First-principles data

We ran r²SCAN+rVV10 on CsAg2NbSe4 in Ama2 and found that its net magnetic moment is 0.00 μB per formula unit.

We ran r²SCAN+rVV10 on CaY₂S₄ in Pnma and found that its net magnetic moment is 0.00 μB per formula unit.

When CaZn₃ in P6₃/mmc is calculated with r2SCAN, the net magnetic moment is 0.00 μB per formula unit.

We ran HSE12s on TiCo₃B₂ in P6/mmm (remark: doubtful: the cell isn't fully relaxed; other calculations of this phase find no net moment) and found that its net magnetic moment is 4.95 μB per formula unit.